Computed values

1. MnNi4Al3 (R-3m): r2SCAN average Mn Bader charge 0.58 e, average Ni Bader charge -1.52 e, average Al Bader charge 1.84 e
2. LiIrNiGa (F-43m): HSE06 (remark: doubtful: it includes the strain energy of another functional's geometry) formation energy from the elements -0.45 eV per atom
3. SnGe3Se4 (Pm): r2SCAN+rVV10 hull distance 30 meV atom⁻¹, energy of cohesion 3.58 eV per atom, calculated density 5.53 g cm⁻³, SOC-corrected formation energy -0.268 eV per atom
4. In2S (indium(I) sulfide) (P31m), n-type carriers: r2SCAN+SOC (remark: The undoped crystal's own electrons and holes change the coefficient by 10 μV/K or more up to 10²⁰ per cm³ at 300 K, up to 10²⁰ at 600 K and up to 10²¹ at 900 K, and the second set's often at heavier doping and lower temperature too. Those values, of which some even have their sign reversed, hang on the overlap, and on giving electrons and holes the same relaxation time. r2SCAN can close a real gap. HSE06 gives these bands no gap) largest ratio of power factor to scattering time at room temperature 11 ×10¹⁰ W/(m K² s), largest ratio of power factor to scattering time at 600 K 30 ×10¹⁰ W/(m K² s), largest ratio of power factor to scattering time at 900 K 38 ×10¹⁰ W/(m K² s)
5. MgMn2GaO6 (P1): r2SCAN+U Mn 3d contribution to N(EF) in states per eV per Mn atom 0.043, Ga 4s contribution to N(EF) in states per eV per Ga atom 0.00, Ga 4p contribution to N(EF) in states per eV per Ga atom 0.001, O 2p contribution to N(EF) in states per eV per O atom 0.013
6. cubic SnTe(100) on top of SiC(100) (F-43m), coincidence cell 2: r2SCAN+rVV10 work of separation (WoS) 3.15 J m⁻², closest atomic contact across the interface 2.18 angstrom, interfacial dipole shift -0.523 eV
7. CaTiSiO5 (calcium titanium silicate) (C2/c), calculated at 300 K: r2SCAN median free path of the heat carriers 3.5 nm, median speed of heat-carrying phonons 3.5 km s⁻¹, median phonon scattering time for heat-carrying modes 1.2 ps
8. CaAlON (P3m1): r2SCAN mean atomic volume 12.3 Å³/atom
9. Pmmn Cu3Ge(100) on R3m InSe(0001): r2SCAN+rVV10 closest atomic contact across the interface 2.57 angstrom, interfacial dipole shift 0.37 eV
10. PbF2 (lead fluoride) (Fm-3m), n-type carriers: HSE06+SOC largest ratio of power factor to scattering time at room temperature 15 ×10¹⁰ W/(m K² s), largest ratio of power factor to scattering time at 600 K 39 ×10¹⁰ W/(m K² s), largest ratio of power factor to scattering time at 900 K 65 ×10¹⁰ W/(m K² s)
11. ScIr4Al3 (P4/mmm): r2SCAN imaginary part of the interband dielectric function at 0.5 eV 43, imaginary part of the interband dielectric function at 0.75 eV 48, imaginary part of the interband dielectric function at 1 eV 30, imaginary part of the interband dielectric function at 1.25 eV 18, imaginary part of the interband dielectric function at 1.5 eV 15, imaginary part of the interband dielectric function at 2 eV 13
12. damiaoite (PtIn2), V_Pt^{0} center, at the Pt-rich extreme: r2SCAN energy of formation with atoms fixed at their unrelaxed positions 2.21 eV, ΔM_net 0.0 μ_B
13. Pd2ZrGe (Cmcm): r2SCAN density of states at the Fermi energy 0.61 per eV per atom
14. Sc3Zn2Ga (P-3m1): HSE06 bulk modulus B0 81 GPa
15. Y3AgC (Pnma): r2SCAN total magnetic moment per atom 0.20 Bohr magnetons per atom
16. ScTiNi4Al2 (P4/mmm): r2SCAN bulk modulus B0 159 GPa